First-principles data

- MgAl<sub>4</sub>Te<sub>7</sub> [P1], (1-10)-oriented surface: DFT (r2SCAN) surface energy 0.39 J/m²
- Li<sub>2</sub>SrSiO<sub>4</sub> (lithium strontium orthosilicate) [P3<sub>1</sub>21], (10-10)-oriented surface: DFT (r2SCAN) surface energy 0.96 J/m²